First-principles data

Y2Zr2Se7 [C2/m]; HSE; calculated bandgap 1.9 eV
CuRhZrHf [Amm2]; r²SCAN; width of the energy range where the principal components of Re ε differ in sign 0.00 eV; absorptive part ε2 of the interband dielectric function averaged from 800 to 2500 nm 48
Pmmn Cu3Sn(100) on Fd-3m HfW2(111); r2SCAN+rVV10; separation work 3.73 J/m^2; minimum distance across the interface d_min 2.56 Å; contact potential difference Φ(Cu3Sn) − Φ(HfW2) 0.98 eV
Sr3BaSb2O [I4mm], absolute temperature 300 K; r2SCAN+rVV10; a-axis phonon thermal conductivity κph 3.3 W m⁻¹ K⁻¹; b-direction phonon thermal conductivity kph 3.3 W m⁻¹ K⁻¹; lattice thermal conductivity κl in the c direction 1.5 W m⁻¹ K⁻¹
CuPdFe [C2/m]; r²SCAN; volume per atom 13 Å³ per atom
InNa2BO4 [I-4]; r²SCAN; mass density 4.15 g/cm3; cohesion energy 4.77 eV per atom
PoO2 [Pbca]; HSE; calculated minimum direct band gap 3.61 eV
In2CuPSe2 [I-4m2], absolute temperature 600 K; r2SCAN+rVV10; lattice thermal conductivity along the a axis within a single 100 nm grain 2.3 W m⁻¹ K⁻¹; κL ∥ b (within one 100 nm grain) 2.3 W m⁻¹ K⁻¹; κL along c in a single 100 nm grain 1.5 W m⁻¹ K⁻¹
Sn3SbO4F3 [R3]; GGA-PBEsol; second-order elastic constant C13 7.38 GPa; second-order elastic constant C33 94.15 GPa; second-order elastic constant C44 5.43 GPa; νH 0.321; speed of sound (longitudinal, polycrystalline) 2.240 km/s; transverse elastic wave velocity in the polycrystal 1.151 km/s
BaIrSn [P4/nmm]; SOGGA; volume per atom 27 Å³ per atom
bandylite (H4CuBO4Cl), neutral point defect V_Cu, 44-atom simulation cell, with respect to the elemental phases; HSE (remark: doubtful: it includes the strain energy of another functional's geometry); E_form 5.8 eV
C6H14F2N2O10Sn2 [P-1], at 3 GPa; r2SCAN+rVV10 (remark: doubtful); electron effective mass 2.78 m_0
AlFeMnTa [F-43m]; r²SCAN; density of states at the Fermi level with spin-orbit coupling 0.42 per eV per atom; E_coh with spin-orbit coupling 4.93 eV per atom
Sn8RhCa4 [Pmm2]; r²SCAN; calculated bandgap 0.0 eV
Ir2AgO5 [P2/m]; r²SCAN; mass density 10.46 g/cm3; cohesion energy 4.68 eV per atom; total density of states (TDOS) at EF 0.555 per eV per atom
C12H8CdN8S2 [P-1]; r2SCAN+rVV10 shifted to the HSE06 gap; refractive index n at 33° from [010] (λ = 589 nm) 1.63; refractive index at 589 nm at 34° to the c axis 1.85; index of refraction at 39° to the a-axis for a wavelength of 589 nm 2.23
inverse Heusler CoFe2Ge, point defect Zr_Co, 1/8 substitution; r²SCAN; N(E) within ~0.4 eV of EF 0.595 states/eV per atom; DOS spin polarization near EF -37.80 %; largest atomic spin magnetic moment 2.943 μ_B
Ba2Bi2O2Te3 [C2/m]; r2SCAN shifted to the HSE06 gap+SOC; E_onset (direct absorption, α = 10/μm) 1.50 eV; maximum theoretical PV efficiency for a 0.5-micrometer-thick absorber (direct absorption only) 30.3 %
film of Bi3Se4 (0001) on Xe (111); r2SCAN+rVV10; minimum distance across the interface d_min 4.25 Å; interface dipole barrier 0.14 eV
MoTeS/HfS2 vdW heterojunction; r2SCAN+rVV10 with HSE06 band edges (remark: this method failed a lab check: barrier for holes); hole barrier from HfS2 into MoTeS -0.629 eV
Pd3LaP2 [C2/m]; r²SCAN; ρλ figure of merit along the worst transport axis 42.3 ×10⁻¹⁶ Ω m²
Sn4Zn3MgAs8 [P1]; HSE; lowest optical-branch frequency at the BZ center (negative for an imaginary mode) 49.27 1/cm
Rh4Er3Ge13 [Pm-3n]; r²SCAN; mass density 8.68 g/cm3
film of HoAs (100) on AlGa3N4 (010) [wurtzite (11-20)]; r2SCAN+rVV10; minimum distance across the interface d_min 2.33 Å; interface dipole barrier -0.49 eV